Computed values

Task: estimate the r²SCAN with HSE06 band edges result for Sm vacancy in RbSmO2 [R-3m].
Answer: number of unpaired electrons outside 4f shells in charge state +1 0.00, number of unpaired electrons outside 4f shells in charge state 0 1, number of unpaired electrons outside 4f shells in charge state -1 0.00, number of unpaired electrons outside 4f shells in charge state -2 1 and number of unpaired electrons outside 4f shells in charge state -3 0.00

Q: What does r²SCAN with HSE06 band edges give for thulium incorporated on the magnesium sublattice in α-PbO2-type magnesium fluoride (remark: further charges may be stable)?
A: The number of unpaired electrons outside 4f shells in charge state +1 is 0.00 and the number of unpaired electrons outside 4f shells in charge state 0 is 1.